Simulation summary

Task: estimate the r2SCAN meta-GGA result for Al3 Nb2 Ta1 Ti3 W3 (Imm2, No. 44) (biaxially strained by +1% in the (001) plane).
Answer: energy relative to the unstrained cell 1.847 meV/atom and mean in-plane stress, positive in tension 1.848 GPa

Q: What does DFT (PBEsol) give for 51R-silicon carbide (uniaxial strain ε = +3.6% along [0001])?
A: The energy relative to the unstrained cell is 21.23 meV/atom and the uniaxial stress, positive in tension is 17.93 GPa.

Task: estimate the DFT (PBEsol) result for Cd1 F6 Sr1 Zn1 (P312, No. 149) (biaxially strained by +2% in the (0001) plane).
Answer: energy relative to the unstrained cell 3.010 meV/atom and mean in-plane stress, positive in tension 1.590 GPa

Q: What does PET-MAD-S 1.6 (machine-learned potential) give for Al1 N2 Sc1 (Pmc2_1, No. 26) (uniaxial strain ε = -0.75% along [010]) (remark: doubtful: it relaxed to a cell whose proportions differ from the given one's by over 8%)?
A: The energy relative to the unstrained cell is 0.229 meV/atom and the uniaxial stress, positive in tension is -0.914 GPa.

Task: estimate the DFT-LDA result for Cd1 Hg2 S4 Zn1 (Cm, No. 8) (uniaxial strain ε = -1% along [100]).
Answer: energy relative to the unstrained cell 0.521 meV/atom and uniaxial stress, positive in tension -0.711 GPa

Task: estimate the AM05 result for Cs2LiTlCl6 (Fm-3m) (+1.5% biaxial strain in the (001) plane, other dimensions held).
Answer: energy relative to the unstrained cell 1.308 meV/atom and mean in-plane stress, positive in tension 0.523 GPa

Q: What does DFT-LDA give for Li7 Pt1 (Fm-3m, No. 225) (biaxially strained by +3% in the (001) plane)?
A: The energy relative to the unstrained cell is 1.187 meV/atom and the mean in-plane stress, positive in tension is 0.407 GPa.

Q: What does HSE06 hybrid DFT give for In3GaAs4 (Amm2) (+4.5% biaxial strain in the (001) plane)?
A: The energy relative to the unstrained cell is 35.56 meV/atom and the mean in-plane stress, positive in tension is 3.762 GPa.

Q: What does GFN1-xTB (tight binding) give for Al1 Pt7 (Fm-3m, No. 225) (uniaxial strain ε = +3% along [111])?
A: The energy relative to the unstrained cell is 2.378 meV/atom and the uniaxial stress, positive in tension is 1.960 GPa.

Q: What does PET-OMAD-S (machine-learned potential) give for MnP-type WP (Pnma) (+0.75% uniaxial strain along [010])?
A: The energy relative to the unstrained cell is 0.623 meV/atom and the uniaxial stress, positive in tension is 1.796 GPa.

Task: estimate the MACE-MPA-0 (machine-learned potential) result for Au2 Ga1 Mn1 (Fm-3m, No. 225) (+2.4% [110] uniaxial strain, lateral dimensions fixed).
Answer: energy relative to the unstrained cell 4.358 meV/atom and uniaxial stress, positive in tension 3.329 GPa

Q: What does SevenNet-0+D3(BJ) (machine-learned potential) give for In2 N1 P1 (P3m1, No. 156) (biaxially strained by +0.75% in the (0001) plane)?
A: The energy relative to the unstrained cell is 0.838 meV/atom and the mean in-plane stress, positive in tension is 0.884 GPa.

Task: estimate the MACE-MPA-0+D3(BJ) (machine-learned potential) result for scandium oxysulfide (P-3m1, No. 164) (biaxially strained by -1.5% in the (0001) plane).
Answer: energy relative to the unstrained cell 5.056 meV/atom and mean in-plane stress, positive in tension -4.100 GPa

Q: What does DFT (PBEsol) give for rutile-type zirconia (P4_2/mnm, No. 136) (biaxially strained by +2% in the (001) plane)?
A: The energy relative to the unstrained cell is 9.931 meV/atom and the mean in-plane stress, positive in tension is 6.405 GPa.

Task: estimate the r2SCAN meta-GGA result for F6 Ga1 Tl1 (R-3, No. 148) (biaxially strained by +3% in the (0001) plane).
Answer: energy relative to the unstrained cell 1.016 meV/atom and mean in-plane stress, positive in tension 0.867 GPa

Q: What does EAM (force field) give for Pt2AgAu5 (I4/mmm) (-2% uniaxial strain along [110])?
A: The energy relative to the unstrained cell is 1.169 meV/atom and the uniaxial stress, positive in tension is -1.136 GPa.

Task: estimate the r2SCAN meta-GGA result for La1 Ni1 O3 (R-3c, No. 167) (uniaxial strain ε = +1.2% along [1-100]).
Answer: energy relative to the unstrained cell 0.283 meV/atom and uniaxial stress, positive in tension 1.723 GPa

Task: estimate the optPBE-vdW result for Mg4 S1 Se3 (Pm-3m, No. 221) (uniaxial strain ε = -1.6% along [110]).
Answer: energy relative to the unstrained cell 1.877 meV/atom and uniaxial stress, positive in tension -1.855 GPa

Q: What does MACE-MPA-0+D3(BJ) (machine-learned potential) give for H1 S2 Sb1 (C2/m, No. 12) (biaxially strained by +2.4% in the (010) plane)?
A: The energy relative to the unstrained cell is 2.840 meV/atom and the mean in-plane stress, positive in tension is 0.773 GPa.

Q: What does MACE-MPA-0 (machine-learned potential) give for palladinite (palladium oxide) (uniaxial strain ε = +3% along [001])?
A: The energy relative to the unstrained cell is 3.960 meV/atom and the uniaxial stress, positive in tension is 3.309 GPa.

Q: What does PET-OMat-S (machine-learned potential) give for Al1 As7 Ga6 In1 Sb1 (Cm, No. 8) (uniaxial strain ε = -0.5% along [001])?
A: The energy relative to the unstrained cell is 0.165 meV/atom and the uniaxial stress, positive in tension is -0.433 GPa.

Task: estimate the PET-OMat-S (machine-learned potential) result for Pt2Ni3Al5 (P2/m) (+2.4% uniaxial strain along [001], other dimensions held).
Answer: energy relative to the unstrained cell 5.427 meV/atom and uniaxial stress, positive in tension 5.352 GPa

Q: What does Stillinger-Weber (force field) give for wurtzite zinc telluride (biaxially strained by +2.4% in the (10-10) plane)?
A: The energy relative to the unstrained cell is 8.342 meV/atom and the mean in-plane stress, positive in tension is 1.996 GPa.

Task: estimate the DFT (PBEsol) result for Al1 Ga1 N4 Sc2 (I-4, No. 82) ((001)-plane biaxial strain: +2.4%, cell clamped out of plane).
Answer: energy relative to the unstrained cell 14.74 meV/atom and mean in-plane stress, positive in tension 7.847 GPa

Task: estimate the DFT (PBEsol) result for 4H-zinc sulfide (uniaxial strain ε = -1% along [1-100]).
Answer: energy relative to the unstrained cell 0.706 meV/atom and uniaxial stress, positive in tension -0.936 GPa

Q: What does SevenNet-0 (machine-learned potential) give for Al2 N3 Sc1 (I-4m2, No. 119) (uniaxial strain ε = +2% along [001])?
A: The energy relative to the unstrained cell is 1.743 meV/atom and the uniaxial stress, positive in tension is 2.475 GPa.

Q: What does rVV10 give for B2 C8 Hg1 N8 (P-3m1, No. 164) (biaxially strained by -1.5% in the (0001) plane)?
A: The energy relative to the unstrained cell is 0.907 meV/atom and the mean in-plane stress, positive in tension is -0.579 GPa.

Q: What does SevenNet-0 (machine-learned potential) give for defect chalcopyrite manganese thiogallate (biaxially strained by -1.5% in the (001) plane)?
A: The energy relative to the unstrained cell is 1.417 meV/atom and the mean in-plane stress, positive in tension is -0.684 GPa.

Q: What does DFT (PBEsol) give for Al1 Ga1 In2 P4 (Cm, No. 8) (biaxially strained by -3.6% in the (100) plane)?
A: The energy relative to the unstrained cell is 30.69 meV/atom and the mean in-plane stress, positive in tension is -6.269 GPa.

Q: What does SevenNet-0 (machine-learned potential) give for VFeSb (P63/mmc) (+1.5% uniaxial strain along [1-100]) (remark: doubtful: the cells may differ in a second way, such as a distortion that only some of them made, so their differences needn't come from the stated change)?
A: The energy relative to the unstrained cell is -5.948 meV/atom and the uniaxial stress, positive in tension is -5.458 GPa.

Task: estimate the HSE06+D3(BJ) result for silicon monosulfide (Cmc2_1, No. 36) ((010)-plane biaxial strain: +3%, cell clamped out of plane).
Answer: energy relative to the unstrained cell 17.03 meV/atom and mean in-plane stress, positive in tension 4.021 GPa

Task: estimate the DFT (PBEsol) result for silver aluminum sulfide (P3m1, No. 156) (uniaxial strain ε = +0.5% along [11-20]).
Answer: energy relative to the unstrained cell 0.139 meV/atom and uniaxial stress, positive in tension 0.524 GPa